Computed values

[r2SCAN+U] Rb2CaMnF6 (Fm-3m, cubic): computed electronic band gap = 4.21 eV